Simulation summary

formula  space group  functional  formation enthalpy [eV atom⁻¹]
OsKSbO6  Imma, no. 74  DFT (r2SCAN)  -1.44
GaNaP  P-3m1, no. 164  DFT (r2SCAN)  -0.41
Co2ZrY  P4/mmm, no. 123  DFT (PBEsol)  -0.23
GaF3·3H2O  R3m, no. 160  r2SCAN+rVV10  -1.67